Simulation summary

At the HSE06 level, cubic PtCu3 (Pm-3m, cubic) shows a cell volume V of 51.16 Å³ and a number of atoms in the cell of 4. At the r2SCAN+D3 level, rhombohedral Li2H (R-3m, rhombohedral) shows a cell volume V (hexagonal axes, Z = 3) of 100.8 Å³. According to Stillinger-Weber (force field), monoclinic CdZnSe2 (Cm, monoclinic) has a cell volume V (16 atoms) of 401.6 Å³ and a volume per atom of 25.10 Å³. According to r2SCAN+rVV10, orthorhombic La3AgO (Cmcm, orthorhombic) has a cell volume V of 505.4 Å³, a number of atoms in the cell of 20 and a volume per atom of 25.27 Å³. According to r2SCAN, orthorhombic NaAuIn3Bi (Cmcm, orthorhombic) has a cell volume V of 621.8 Å³ and a number of atoms in the cell of 24. At the r2SCAN level, rhombohedral Zr2PTe (R3m, rhombohedral) shows a cell volume V (hexagonal axes) of 258.6 Å³ and a number of formula units Z of 3. According to rev-vdW-DF2, rhombohedral Cu2MoBr6 (R-3, rhombohedral) has a cell volume V (hexagonal axes, Z = 3) of 689.7 Å³ and a volume per atom of 25.54 Å³. According to HSE06, cubic Cs2CaPbBr6 (Fm-3m, cubic) has a cell volume V (Z = 4) of 1613 Å³. At the PET-OMat-S (machine-learned potential) level, InMnGe (P4/nmm) shows a cell volume V of 106.8 Å³ and a number of atoms in the cell of 6. According to r2SCAN+rVV10, rhombohedral Bi2GeSe4 (R3m, rhombohedral) has a cell volume V (hexagonal axes, 21 atoms) of 573.3 Å³. According to r2SCAN, orthorhombic TiSiO4 (Pnc2, orthorhombic) has a cell volume V (Z = 2) of 106.4 Å³. At the PBEsol level, monoclinic ScCu2InO4 (C2/m, monoclinic) shows a cell volume V of 211.1 Å³ and a number of formula units Z of 2. At the SevenNet-l3i5 (machine-learned potential) level, orthorhombic CsRbS3 (Cmc2_1, orthorhombic) shows a cell volume V of 689.9 Å³, a number of atoms in the cell of 20 and a volume per atom of 34.50 Å³. According to PBEsol, CrFe2Al (F-43m) (remark: doubtful) has a cell volume V (Z = 4) of 184.5 Å³. At the r2SCAN level, ε-Ti2N (P4_2/mnm, tetragonal) shows a cell volume V of 73.62 Å³ and a number of formula units Z of 2. At the r2SCAN level, orthorhombic SrAg2In (Pmma, orthorhombic) shows a cell volume V (Z = 2) of 200.3 Å³. At the r2SCAN level, SrTa2O6 (Imma) shows a cell volume V (Z = 4) of 572.8 Å³. At the r2SCAN level, monoclinic MgTiGe2O7 (C2, monoclinic) shows a cell volume V of 256.6 Å³ and a number of formula units Z of 2. According to PET-OMat-S (machine-learned potential), B1 CdS has a cell volume V of 166.8 Å³ and a number of atoms in the cell of 8. According to PBEsol, orthorhombic Ir3Fe3Ni (Cmcm, orthorhombic) (remark: not the ground state) has a cell volume V (Z = 4) of 343.5 Å³. According to PET-MAD-S 1.6+D3(BJ) (machine-learned potential), orthorhombic CF4 (Fdd2, orthorhombic) has a cell volume V (Z = 8) of 495.1 Å³. According to PBEsol, CsCl-type ZrZn has a cell volume V (Z = 1) of 35.69 Å³. At the MACE-MPA-0 (machine-learned potential) level, hexagonal Zr2FeSi3 (P6_3/mmc, hexagonal) shows a cell volume V of 175.3 Å³ and a number of atoms in the cell of 12. According to PBEsol, orthorhombic Mn3Fe5 (Cmm2, orthorhombic) has a cell volume V of 171.4 Å³, a number of formula units Z of 2 and a volume per atom of 10.71 Å³. According to r2SCAN, orthorhombic Cs2RbMgF5 (Immm, orthorhombic) has a cell volume V of 351.7 Å³, a number of atoms in the cell of 18 and a volume per atom of 19.54 Å³. According to HSE06+D3, rhombohedral BS (R3m, rhombohedral) has a cell volume V (hexagonal axes, Z = 6) of 157.9 Å³. According to r2SCAN, orthorhombic Zr2IrPtAuHg (Amm2, orthorhombic) has a cell volume V of 220.0 Å³ and a number of formula units Z of 2. According to r2SCAN, trigonal TiNb3C2P2 (P3m1, trigonal) has a cell volume V (8 atoms) of 106.9 Å³. At the r2SCAN+rVV10+SOC level, hexagonal Hf4ZnInN2 (P-6m2, hexagonal) shows a cell volume V (8 atoms) of 127.4 Å³ and a volume per atom of 15.93 Å³. At the r2SCAN level, monoclinic CuF2 (P21/c) shows a cell volume V (Z = 2) of 68.88 Å³. According to r2SCAN+rVV10, trigonal SbS2 (P-3m1, trigonal) has a cell volume V (3 atoms) of 70.41 Å³. At the LDA level, orthorhombic CeIrPt (Imma, orthorhombic) shows a cell volume V (12 atoms) of 212.8 Å³.